First-principles data

SevenNet-0 (machine-learned potential) run on Sr2AlNbO6 (space group #12) finished: unit-cell volume (Z = 2) = 244.7 Å³
r2SCAN run on Be(CN)2 (space group #215) finished: unit-cell volume = 151.5 Å³, number of atoms in the cell = 10, volume per atom = 15.15 Å³
r2SCAN run on CaNi3Cu2 (space group #191) finished: unit-cell volume = 82.56 Å³, number of formula units Z = 1
r2SCAN run on RbCaBr3 (space group #62) finished: unit-cell volume (Z = 4) = 703.0 Å³
optB86b-vdW run on Tl2Au4Se3 (space group #59) finished: unit-cell volume = 456.8 Å³, number of formula units Z = 2
r2SCAN50 run on Pb4SeTe3 (space group #65) finished: unit-cell volume = 520.3 Å³, number of formula units Z = 2, volume per atom = 32.52 Å³
PBEsol run on ilmenite-type LiTaO3 (space group #148) finished: unit-cell volume (hexagonal axes) = 334.0 Å³, number of formula units Z = 6
r2SCAN run on AgCdPS4 (space group #5) finished: unit-cell volume = 342.0 Å³, number of formula units Z = 2
revPBE run on stolzite (PbWO4) finished: unit-cell volume = 390.5 Å³, number of formula units Z = 4
LDA run on SnBiSbTe4 (space group R3m) finished: unit-cell volume (hexagonal axes, Z = 3) = 661.3 Å³
TM run on InAl5N4Sb2 (space group #146) finished: unit-cell volume (hexagonal axes, 36 atoms) = 632.9 Å³
HSE06 run on Lu3O (space group #182) finished: unit-cell volume = 173.9 Å³, number of formula units Z = 2